{"formula": "AgI3Tl", "sg": "P21/m", "xc": "r2SCAN+rVV10", "ρλ along the worst axis [×10⁻¹⁶ Ω m²]": 308}